Simulation summary

compound; space group; method; remark; formation energy per atom [eV atom⁻¹]
BaRh2Ga3; P6/mmm; LDA; doubtful: it includes the strain energy of another functional's geometry; -0.53
FeH2O6P2Rb; P63mc; r²SCAN+U; -; -1.92
Cr(NH3)4O(OH)·2H2O; Cm; r²SCAN+rVV10; -; -0.73
HfTaPt2Si2; Pmn21; HSE06; -; -1.05
PtSSe3Zr; Pm; LDA; doubtful: it includes the strain energy of another functional's geometry; -0.85
ordered Sr0.5Ca0.5SnO3; R-3; r2SCAN; -; -2.44
Ga5Zn7; C2/m; r2SCAN; -; 0.09
BeLiP; P-6m2; PET-OMat-S (machine-learned potential); doubtful: it relaxed to a cell whose proportions differ from the given one's by over 8%; 0.20